Simulation summary

Compound  Symmetry  Method  Result
YMn2Al3  P6/mmm  DFT-PBEsol  volume of the unit cell 302.2 Å³; number of atoms in the cell 18
Ti2VIr2CuGa2  P-4m2  MACE-MPA-0 (machine-learned potential)  unit cell volume 114.6 Å³; number of formula units Z 1
V6GaN  R-3  DFT-PBEsol  conventional cell volume (hexagonal axes, Z = 3) 295.2 Å³; volume per atom 12.30 Å³
CdZn4O5  R3m  DFT-PBEsol  volume of the conventional unit cell (hexagonal axes, 30 atoms) 375.8 Å³
IrPt2Au  R-3m  DFT-r2SCAN  cell volume (hexagonal axes) 186.4 Å³; number of atoms in the cell 12; volume per atom 15.53 Å³
HfGeS  P4/nmm  DFT-r2SCAN  cell volume 104.2 Å³; number of atoms in the cell 6
TiSiO4  P321  DFT-PBE  volume of the unit cell 229.2 Å³; number of formula units Z 2
Mg2InSn3  Cmmm  DFT-r2SCAN  unit-cell volume (Z = 2) 295.7 Å³
UNiP2  P4/nmm  DFT-PBEsol  cell volume V (Z = 2) 122.4 Å³
PdPtBr8  I-4  r2SCAN+rVV10  conventional cell volume (40 atoms) 1122 Å³
CsIn4I5  R-3m  PBEsol0  volume of the conventional unit cell (hexagonal axes) 1298 Å³; number of formula units Z 3; volume per atom 43.25 Å³
InHCl2  P21/m  vdW-DF-cx  unit cell volume (Z = 2) 212.3 Å³
Ba4SbAs  Cmcm  DFT-r2SCAN  unit cell volume 985.3 Å³; number of formula units Z 4
Li2AuGa  F-43m  optB88-vdW  volume of the conventional unit cell 245.2 Å³; number of formula units Z 4; volume per atom 15.32 Å³
UNb3  P2/m  DFT-r2SCAN  unit cell volume 1191 Å³; number of atoms in the cell 64
Sc3ZrON3  P4mm  DFT-r2SCAN  unit-cell volume 91.76 Å³; number of formula units Z 1